When Y2CuGa (Fm-3m) is calculated with HSE, the computed band gap is 0.00 eV. When tetragonal NaHgPS$_4$ (I$\bar{4}$) is calculated with r²SCAN+rVV10, the computed band gap is 2.62 eV. We ran HSE on monoclinic Na$_5$AuCl$_4$ (C2/m) and found that its computed band gap is 3.25 eV. When Sc2MgZr2 (P-3m1) is calculated with r²SCAN, the computed band gap is 0.00 eV. We ran rMS-RPBEl on trigonal PtAuSb$_2$ (P$\bar{3}$m1) and found that its computed band gap is 0.00 eV. We ran AM05 on rhombohedral KInC$_2$O$_6$ (R$\bar{3}$) and found that its computed band gap is 3.42 eV. When ilmenite-type MnGeO3 (R-3) (-0.5% biaxial strain in the (0001) plane) is calculated with r²SCAN+rVV10, the computed band gap is 2.08 eV. We ran r²SCAN on tetragonal Cu$_4$Zn$_8$In (I4/mmm) and found that its computed band gap is 0.00 eV. We ran HSE on RbMgCl3·6H2O (C2/c) and found that its computed band gap is 6.68 eV. We ran r²SCAN on monoclinic Y$_6$ScInN$_8$ (P2/m) and found that its computed band gap is 0.91 eV. When cubic BaAu (Pm$\bar{3}$m) is calculated with r²SCAN, the computed band gap is 0.00 eV. When orthorhombic SrAl$_2$S$_4$ (Cccm) (keeping the SrAl$_2$Se$_4$ lattice) is calculated with r²SCAN, the computed band gap is 3.97 eV. We ran HSEsol on monoclinic Ti$_3$VMoC$_5$ (Cm) and found that its computed band gap is 0.00 eV. We ran HSE on a random alloy of CuIn0.65Al0.35Te2 (I-42d) and found that its computed band gap is 1.39 eV. When trigonal Rb$_2$KAt$_3$ (P$\bar{3}$m1) is calculated with r²SCAN+rVV10, the computed band gap is 3.53 eV. We ran r²SCAN on KLu2FeSe6 (R-3) and found that its computed band gap is 0.00 eV.